Simulation summary

C$_4$H$_5$N$_9$Zn [P2$_1$/c, #14]; HSE; calculated E$_g$: 5.62 eV
Ba$_2$In$_2$Se$_5$ [Pbca, #61], on the r2SCAN+rVV10 structure; mTASK; calculated E$_g$: 3.03 eV
Li4RhO4 [I4/m]; HSE; calculated E$_g$: 1.99 eV
GdNiO2 [C2/m]; HSE; calculated E$_g$: 2.72 eV
SrNiSn$_4$ [Cmcm, #63]; r²SCAN; calculated E$_g$: 0.00 eV
ordered Sn$_{0.25}$Ge$_{0.75}$ [R3m, #160], -0.5% biaxial strain in the (0001) plane; optB88-vdW; calculated E$_g$: 0.00 eV
cubic Y$_2$O$_3$, on the r2SCAN structure; mTASK; calculated E$_g$: 6.72 eV; vs experiment: band gap 5.6 eV (approximate value)
LiBa$_2$TcN$_4$ [P2$_1$/m, #11]; HSE; calculated E$_g$: 2.48 eV